Computed values

## Sr8V6O19 [C2/m], neutral O vacancy
DFT (r2SCAN) results
change of the net moment by a vacancy: -2 μB

## LiAlTe2 [I-42d], neutral Al vacancy
r2SCAN+rVV10 results
change of the net moment by a vacancy: 1 μB